First-principles data

## Pr7Co6Al7 in P4/mbm
r2SCAN meta-GGA results
remark: 4f moments left out
relative change in magnetic moment per unit volumetric strain, (dM/M)/(dV/V): 4.11
bulk modulus: 68.9 GPa

## CoGeRuO6 in P-31c, at a temperature of 300 K
r2SCAN+U results
remark: metallic, and in good metals electrons carry most of the heat; the lattice part leaves out scattering by electrons, so may be too high
lattice contribution to the thermal conductivity parallel to a: 9.5 W m⁻¹ K⁻¹
κ_lat (b axis): 9.5 W m⁻¹ K⁻¹
κph ∥ c: 6.8 W m⁻¹ K⁻¹